DFT results

Calculations on monoclinic HfF4 (temp. 300 K) with DFT-r2SCAN yield a phonon thermal conductivity (κph) of 2.7 W/m·K, a lattice contribution to thermal conductivity in the isotopically pure limit of 2.7 W/m·K, a phonon thermal conductivity for a grain size of 100 nm of 2.1 W/m·K, a phononic thermal diffusivity of 0.96 mm²/s, a heat capacity at constant volume (Cv) of 2.85 MJ/(m³ K) and a heat-capacity-weighted anharmonic linewidth (% of frequency) of 4.0.
Calculations on Sm4Si2O7S3 [I41/amd, tetragonal] (temp. 600 K) with DFT-r2SCAN yield a phonon thermal conductivity (κph) of 1.0 W/m·K, a lattice contribution to thermal conductivity in the isotopically pure limit of 1.0 W/m·K, a phonon thermal conductivity for a grain size of 100 nm of 0.95 W/m·K, a phononic thermal diffusivity of 0.41 mm²/s, a heat capacity at constant volume (Cv) of 2.48 MJ/(m³ K) and a heat-capacity-weighted anharmonic linewidth (% of frequency) of 6.3.